DFT results

Within r2SCAN+rVV10, Li2ThSnBr8 (P-1) is found to have a mean Bader basin volume (Li) of 3.9 Å³, a mean Bader basin volume (Th) of 21.4 Å³, a mean Bader basin volume (Sn) of 23.6 Å³ and a mean Bader basin volume (Br) of 41.1 Å³. Within r2SCAN+rVV10, TlCuMnTe2 (I-4m2) is found to have a mean Bader basin volume (Tl) of 30.7 Å³, a mean Bader basin volume (Cu) of 15.8 Å³, a mean Bader basin volume (Mn) of 14.1 Å³ and a mean Bader basin volume (Te) of 35.2 Å³. SrBa2Ge6 (Immm, No. 71) was studied in r²SCAN, where its mean Bader basin volume (Ba) equals 30.3 Å³, its mean Bader basin volume (Sr) equals 20.6 Å³ and its mean Bader basin volume (Ge) equals 32.4 Å³. Within r2SCAN+rVV10, SnS (P212121, No. 19) is found to have a mean Bader basin volume (Sn) of 24.1 Å³ and a mean Bader basin volume (S) of 26.6 Å³. Sc5Si2Bi2 (Cmce, No. 64) was studied in r²SCAN, where its mean Bader basin volume (Sc) equals 12.4 Å³, its mean Bader basin volume (Si) equals 29.2 Å³ and its mean Bader basin volume (Bi) equals 40.1 Å³. InSrLi (Imma, No. 74) was studied in r²SCAN, where its mean Bader basin volume (Li) equals 4.5 Å³, its mean Bader basin volume (Sr) equals 24.1 Å³ and its mean Bader basin volume (In) equals 56.9 Å³. Ga6CoSr (P4/mmm, No. 123) was studied in r²SCAN, where its mean Bader basin volume (Sr) equals 18.5 Å³, its mean Bader basin volume (Co) equals 14.8 Å³ and its mean Bader basin volume (Ga) equals 18.7 Å³. Zr2CaTeO8 (Cmmm, No. 65) was studied in r²SCAN, where its mean Bader basin volume (Ca) equals 11.2 Å³, its mean Bader basin volume (Zr) equals 10.5 Å³, its mean Bader basin volume (Te) equals 8.4 Å³ and its mean Bader basin volume (O) equals 14.2 Å³. Within r2SCAN+U, EuFe2Se4O12 (P2/m, No. 10) is found to have a mean Bader basin volume (Eu) of 17.3 Å³, a mean Bader basin volume (Fe) of 8.0 Å³, a mean Bader basin volume (Se) of 14.7 Å³ and a mean Bader basin volume (O) of 14.6 Å³. KNa2Mg2H7 (I4/mmm) was studied in r2SCAN+rVV10, where its mean Bader basin volume (K) equals 18.2 Å³, its mean Bader basin volume (Na) equals 10.0 Å³, its mean Bader basin volume (Mg) equals 5.8 Å³ and its mean Bader basin volume (H) equals 14.1 Å³. C9H9ClO (Fdd2) was studied in r2SCAN+rVV10, where its mean Bader basin volume (C) equals 9.9 Å³, its mean Bader basin volume (H) equals 6.3 Å³, its mean Bader basin volume (O) equals 16.7 Å³ and its mean Bader basin volume (Cl) equals 30.9 Å³. Ti4ZnC2Bi (P-6m2, No. 187) was studied in r²SCAN, where its mean Bader basin volume (Ti) equals 10.2 Å³, its mean Bader basin volume (Zn) equals 22.7 Å³, its mean Bader basin volume (C) equals 14.1 Å³ and its mean Bader basin volume (Bi) equals 26.9 Å³. FeLa3SrLiO8 (Amm2, No. 38) was studied in r2SCAN+U, where its mean Bader basin volume (Li) equals 2.7 Å³, its mean Bader basin volume (Sr) equals 15.6 Å³, its mean Bader basin volume (La) equals 17.8 Å³, its mean Bader basin volume (Fe) equals 6.7 Å³ and its mean Bader basin volume (O) equals 13.1 Å³. C8H4O8Pb2 (P-1, No. 2) was studied in r2SCAN+rVV10, where its mean Bader basin volume (Pb) equals 21.5 Å³, its mean Bader basin volume (H) equals 5.8 Å³, its mean Bader basin volume (C) equals 6.0 Å³ and its mean Bader basin volume (O) equals 15.1 Å³. Within r²SCAN, BiSc4PSe2 (P2/m, No. 10) is found to have a mean Bader basin volume (Sc) of 11.6 Å³, a mean Bader basin volume (Bi) of 36.1 Å³, a mean Bader basin volume (P) of 29.5 Å³ and a mean Bader basin volume (Se) of 30.7 Å³. Zn2RhTi3 (P4mm, No. 99) was studied in r²SCAN, where its mean Bader basin volume (Ti) equals 12.5 Å³, its mean Bader basin volume (Rh) equals 19.2 Å³ and its mean Bader basin volume (Zn) equals 16.9 Å³.